First-principles data

[Stillinger-Weber (force field)] Zn5S2Se2Te [R3m]: Voigt–Reuss–Hill shear modulus = 36.38 GPa, modulus of elasticity (Hill average) = 96.30 GPa, elastic tensor component C11 = 153.4 GPa, elastic tensor component C12 = 75.33 GPa, elastic tensor component C13 = 58.59 GPa, elastic tensor component C33 = 132.3 GPa